First-principles data

compound & symmetry & method & unit cell volume (Z = 2) [Å³] & volume per atom [Å³] \\
\hline
potassium silver chloride KAg$_{3}$Cl$_{6}$ & Cmmm & PET-MAD-S 1.6 (machine-learned potential) & 525.2 & 26.26 \\